At the r2SCAN level, Fe5Co3 (space group Im-3m) shows a bulk modulus B_0 of 207 GPa.

At the HSE06 level, RbK3S2 (space group P-4m2) shows a computed bandgap of 3.16 eV.

According to r2SCAN, Rb2U3RuO12 (space group R-3m) has a m_e* (DOS) of 7.1 mₑ, a N_C (300 K) of 4.7e+20 cm^-3, an energy separation to the next conduction band of the same spin of 0.01 eV, an effective hole mass of 4.0 mₑ, a valence-band density-of-states effective mass of 7.0 mₑ and an effective density of states in the valence band at 300 K of 4.6e+20 cm^-3.

At the r2SCAN level, interstitial Cl at the Si0.5Ge0.5/Si(001) interface (1.69×10¹⁴ per cm²) (remark: the alloy is an ordered stand-in) shows a segregation energy from bulk Si of -0.09 eV, a ΔE_seg (Si0.5Ge0.5 bulk → interface) of -0.02 eV and a partitioning energy (bulk Si0.5Ge0.5 minus bulk Si) of -0.07 eV.

According to r2SCAN, AmSb3O9 (space group Cmcm) has a mean atomic volume of 13.0 A^3/atom.

According to r2SCAN, CsErCdTe3 (space group Cmcm) (remark: 4f levels left out) has an electron-phonon contribution to the band gap temperature coefficient at 300 K (fixed lattice) of -0.35 meV/K, a constant-volume zero-point band-gap renormalisation of -72 meV and a phonon-induced band gap shift at 300 K (fixed lattice, including zero-point motion) of -154 meV.

According to r2SCAN, Bi2CrO6 (space group P42/mnm) has a Cr-projected spin moment magnitude from a calculation with spin-orbit coupling of 2.23 μ_B.

According to r2SCAN+rVV10 with HSE06 band edges, a beryllium telluride (100) (F-43m)/Sr3Ti2O7 (001) (I4/mmm) heterostructure has a band offset VBM(BeTe) − VBM(Sr3Ti2O7) of 3.04 eV and a band offset CBM(BeTe) − CBM(Sr3Ti2O7) of 1.98 eV.

According to r2SCAN, Ca3IrIn (space group Fmmm) has a volume-specific absorption cross-section σ_abs/V of a small sphere in H₂O (400–700 nm) of 29 μm²/μm³ and a volume-specific absorption cross-section σ_abs/V of a small sphere in H₂O (700–1350 nm) of 6.4 μm²/μm³.

According to r2SCAN+rVV10, TlUH2Br8 (space group P-1) has a formation energy of -0.96 eV atom⁻¹.

At the r2SCAN+rVV10 level, yttrium phosphide (100) (Fm-3m) on top of holmium monotelluride (100) (Fm-3m) shows a W_sep of 0.631 J/m^2, a minimum interfacial distance of 2.72 Å and a work function of YP minus that of HoTe of 0.723 eV.

At the MACE-MPA-0 (machine-learned potential) level, InGa2Al3Sb6 (space group P3m1) (at 3 GPa) shows a min. optical phonon freq. at Γ (imag. as negative) of 26.29 cm^-1.

At the HSE06 level, the In2AsSb(110) surface (space group I-42d) (8.9 Å film) shows a surface ionization energy of 5.09 eV.

At the optB86b-vdW level, ZrTi3Ta4Si4 (space group Amm2) (remark: doubtful: it includes the strain energy of another functional's geometry) shows a formation energy of -0.56 eV atom⁻¹.

At the r2SCAN+rVV10 level, NaSb2Te2 (space group R-3m) shows a bulk modulus B_0 of 37 GPa.

According to r2SCAN+U, rubidium iron pyrophosphate (space group P21/c) has a maximum local magnetic moment of 4.07 μ_B, a magnetisation μ_0M of 0.00 T and an energy of the lowest non-ferromagnetic order relative to the ferromagnetic state of -13 meV per magnetic atom.